- V₂CuGa (P4/mmm, #123): r2SCAN basal-plane resistivity due to electron-phonon scattering at 300 K 13.79 μΩ-cm, ρc (phonon-limited, 300 K) 29.51 μΩ-cm, electron-phonon coupling constant λ 0.385, electron mean free path (EMFP) at 300 K 5.543 nm
- BaPd₃Au₂ (P6/mmm, #191): r2SCAN basal-plane resistivity due to electron-phonon scattering at 300 K 31.11 μΩ-cm, ρc (phonon-limited, 300 K) 9.203 μΩ-cm, electron mean free path (EMFP) at 300 K 16.03 nm
- LaCuP (P6₃/mmc, #194), on the lattice of LaRhP: PBEsol basal-plane resistivity due to electron-phonon scattering at 300 K 45.32 μΩ-cm, ρc (phonon-limited, 300 K) 104.5 μΩ-cm, electron-phonon coupling constant λ 0.498, electron mean free path (EMFP) at 300 K 2.702 nm